First-principles data

ferroelectric lithium metatantalate in R3c, No. 161, holes | r²SCAN+SOC | S (300 K, doping 1e+18 cm⁻³) 744 μV K⁻¹ | S (300 K, doping 1e+19 cm⁻³) 546 μV K⁻¹ | S (300 K, doping 1e+20 cm⁻³) 352 μV K⁻¹ | S (300 K, doping 1e+21 cm⁻³) 181 μV K⁻¹
TaRuSb in F-43m, electrons | HSE06+SOC | S (300 K, doping 1e+18 cm⁻³) -449 μV K⁻¹ | S (300 K, doping 1e+19 cm⁻³) -255 μV K⁻¹ | S (300 K, doping 1e+20 cm⁻³) -94 μV K⁻¹ | S (300 K, doping 1e+21 cm⁻³) -44 μV K⁻¹
InF3 in Pm-3m, electrons | HSE06+SOC | S (300 K, doping 1e+18 cm⁻³) -386 μV K⁻¹ | S (300 K, doping 1e+19 cm⁻³) -196 μV K⁻¹ | S (300 K, doping 1e+20 cm⁻³) -59 μV K⁻¹
RhScSr<sub>3</sub>O<sub>6</sub> in R-3c, No. 167, electrons | r²SCAN+SOC (remark: The electrons are so heavy that they may hop rather than move in bands, which the calculation assumes) | S (300 K, doping 1e+18 cm⁻³) -781 μV K⁻¹ | S (300 K, doping 1e+19 cm⁻³) -583 μV K⁻¹ | S (300 K, doping 1e+20 cm⁻³) -385 μV K⁻¹ | S (300 K, doping 1e+21 cm⁻³) -194 μV K⁻¹
Bi2Ge2S5 in P-3m1, electrons | r²SCAN+SOC (remark: The undoped crystal's own electrons and holes change the coefficient by 10 μV/K or more up to 10¹⁹ per cm³ at 600 K and up to 10²⁰ at 900 K, and the second set's often at heavier doping and lower temperature too. Those values, of which some even have their sign reversed, hang on the gap, and on giving electrons and holes the same relaxation time. r2SCAN usually makes a gap too narrow. HSE06 gives these bands a gap of 0.62 eV) | S (300 K, doping 1e+18 cm⁻³) -381 μV K⁻¹ | S (300 K, doping 1e+19 cm⁻³) -204 μV K⁻¹ | S (300 K, doping 1e+20 cm⁻³) -93 μV K⁻¹
potassium monouranate (K<sub>2</sub>UO<sub>4</sub>) in I4/mmm, No. 139, holes | HSE06+SOC | S (300 K, doping 1e+18 cm⁻³) 680 μV K⁻¹ | S (300 K, doping 1e+19 cm⁻³) 482 μV K⁻¹ | S (300 K, doping 1e+20 cm⁻³) 286 μV K⁻¹ | S (300 K, doping 1e+21 cm⁻³) 102 μV K⁻¹
Ca<sub>3</sub>Sr<sub>2</sub>P<sub>4</sub> in P2<sub>1</sub>/c, No. 14, holes | r²SCAN+SOC (remark: The undoped crystal's own electrons and holes change the coefficient by 10 μV/K or more up to 10¹⁹ per cm³ at 900 K, and the second set's often at heavier doping and lower temperature too. Those values hang on the gap, and on giving electrons and holes the same relaxation time. r2SCAN usually makes a gap too narrow. HSE06 gives these bands a gap of 1.53 eV) | S (300 K, doping 1e+18 cm⁻³) 592 μV K⁻¹ | S (300 K, doping 1e+19 cm⁻³) 396 μV K⁻¹ | S (300 K, doping 1e+20 cm⁻³) 216 μV K⁻¹ | S (300 K, doping 1e+21 cm⁻³) 82 μV K⁻¹
mixed-valence perovskite AuCsCl<sub>3</sub>, holes | HSE06+SOC | S (300 K, doping 1e+18 cm⁻³) 487 μV K⁻¹ | S (300 K, doping 1e+19 cm⁻³) 293 μV K⁻¹ | S (300 K, doping 1e+20 cm⁻³) 125 μV K⁻¹ | S (300 K, doping 1e+21 cm⁻³) 31 μV K⁻¹
RbCdBr3 in Pnma, holes | r²SCAN+SOC | S (300 K, doping 1e+18 cm⁻³) 703 μV K⁻¹ | S (300 K, doping 1e+19 cm⁻³) 505 μV K⁻¹ | S (300 K, doping 1e+20 cm⁻³) 310 μV K⁻¹ | S (300 K, doping 1e+21 cm⁻³) 131 μV K⁻¹
Cs<sub>2</sub>Te<sub>5</sub> in Cmcm, No. 63, electrons | HSE06+SOC | S (300 K, doping 1e+18 cm⁻³) -467 μV K⁻¹ | S (300 K, doping 1e+19 cm⁻³) -271 μV K⁻¹ | S (300 K, doping 1e+20 cm⁻³) -99 μV K⁻¹ | S (300 K, doping 1e+21 cm⁻³) -36 μV K⁻¹
ScTiTaO6 in P42nm, holes | HSE06+SOC | S (300 K, doping 1e+18 cm⁻³) 582 μV K⁻¹ | S (300 K, doping 1e+19 cm⁻³) 384 μV K⁻¹ | S (300 K, doping 1e+20 cm⁻³) 195 μV K⁻¹ | S (300 K, doping 1e+21 cm⁻³) 53 μV K⁻¹
K3Rh(C2O4)2Cl2·4H2O in C2/m, electrons | r²SCAN+SOC (remark: The electrons are so heavy that they may hop rather than move in bands, which the calculation assumes) | S (300 K, doping 1e+18 cm⁻³) -733 μV K⁻¹ | S (300 K, doping 1e+19 cm⁻³) -535 μV K⁻¹ | S (300 K, doping 1e+20 cm⁻³) -335 μV K⁻¹ | S (300 K, doping 1e+21 cm⁻³) -123 μV K⁻¹
potassium metathioborate (KBS<sub>2</sub>) in R-3c, No. 167, electrons | HSE06+SOC | S (300 K, doping 1e+18 cm⁻³) -721 μV K⁻¹ | S (300 K, doping 1e+19 cm⁻³) -522 μV K⁻¹ | S (300 K, doping 1e+20 cm⁻³) -324 μV K⁻¹ | S (300 K, doping 1e+21 cm⁻³) -123 μV K⁻¹
tungstia (WO<sub>3</sub>) in P2<sub>1</sub>/c, No. 14, electrons | r²SCAN+SOC | S (300 K, doping 1e+18 cm⁻³) -570 μV K⁻¹ | S (300 K, doping 1e+19 cm⁻³) -373 μV K⁻¹ | S (300 K, doping 1e+20 cm⁻³) -186 μV K⁻¹ | S (300 K, doping 1e+21 cm⁻³) -39 μV K⁻¹
cubic Na3PSe4 in I-43m, electrons | r²SCAN+SOC | S (300 K, doping 1e+18 cm⁻³) -415 μV K⁻¹ | S (300 K, doping 1e+19 cm⁻³) -223 μV K⁻¹ | S (300 K, doping 1e+20 cm⁻³) -74 μV K⁻¹
BiGaSe3 in Ama2, electrons | r²SCAN+SOC | S (300 K, doping 1e+18 cm⁻³) -389 μV K⁻¹ | S (300 K, doping 1e+19 cm⁻³) -205 μV K⁻¹ | S (300 K, doping 1e+20 cm⁻³) -100 μV K⁻¹ | S (300 K, doping 1e+21 cm⁻³) -36 μV K⁻¹
HP3-silicon(IV) sulfide, electrons | r²SCAN+SOC | S (300 K, doping 1e+18 cm⁻³) -419 μV K⁻¹ | S (300 K, doping 1e+19 cm⁻³) -230 μV K⁻¹ | S (300 K, doping 1e+20 cm⁻³) -112 μV K⁻¹ | S (300 K, doping 1e+21 cm⁻³) -49 μV K⁻¹
V<sub>2</sub>Sr<sub>4</sub>O<sub>9</sub> in P-3c1, No. 165, holes | HSE06+SOC (remark: The holes are so heavy that they may hop rather than move in bands, which the calculation assumes) | S (300 K, doping 1e+18 cm⁻³) 840 μV K⁻¹ | S (300 K, doping 1e+19 cm⁻³) 641 μV K⁻¹ | S (300 K, doping 1e+20 cm⁻³) 442 μV K⁻¹ | S (300 K, doping 1e+21 cm⁻³) 240 μV K⁻¹
ZrGeSe3S in Cmc21, electrons | HSE06+SOC | S (300 K, doping 1e+18 cm⁻³) -520 μV K⁻¹ | S (300 K, doping 1e+19 cm⁻³) -325 μV K⁻¹ | S (300 K, doping 1e+20 cm⁻³) -160 μV K⁻¹ | S (300 K, doping 1e+21 cm⁻³) -48 μV K⁻¹
TbBa<sub>2</sub>SbO<sub>6</sub> in Fm-3m, No. 225, holes | r²SCAN+SOC | S (300 K, doping 1e+18 cm⁻³) 751 μV K⁻¹ | S (300 K, doping 1e+19 cm⁻³) 553 μV K⁻¹ | S (300 K, doping 1e+20 cm⁻³) 356 μV K⁻¹ | S (300 K, doping 1e+21 cm⁻³) 168 μV K⁻¹
BiLa<sub>2</sub>O<sub>5</sub> in P2<sub>1</sub>/c, No. 14, electrons | HSE06+SOC | S (300 K, doping 1e+18 cm⁻³) -37 μV K⁻¹ | S (300 K, doping 1e+19 cm⁻³) -204 μV K⁻¹ | S (300 K, doping 1e+20 cm⁻³) -165 μV K⁻¹ | S (300 K, doping 1e+21 cm⁻³) -32 μV K⁻¹
tricalcium uranate (Ca<sub>3</sub>UO<sub>6</sub>) in R-3, No. 148, holes | r²SCAN+SOC | S (300 K, doping 1e+18 cm⁻³) 641 μV K⁻¹ | S (300 K, doping 1e+19 cm⁻³) 444 μV K⁻¹ | S (300 K, doping 1e+20 cm⁻³) 253 μV K⁻¹ | S (300 K, doping 1e+21 cm⁻³) 105 μV K⁻¹
CuAl3Se5 in P1, holes | r²SCAN+SOC | S (300 K, doping 1e+18 cm⁻³) 626 μV K⁻¹ | S (300 K, doping 1e+19 cm⁻³) 429 μV K⁻¹ | S (300 K, doping 1e+20 cm⁻³) 245 μV K⁻¹ | S (300 K, doping 1e+21 cm⁻³) 111 μV K⁻¹
SbSeI in Pnma, electrons | HSE06+SOC | S (300 K, doping 1e+18 cm⁻³) -501 μV K⁻¹ | S (300 K, doping 1e+19 cm⁻³) -304 μV K⁻¹ | S (300 K, doping 1e+20 cm⁻³) -127 μV K⁻¹ | S (300 K, doping 1e+21 cm⁻³) -18 μV K⁻¹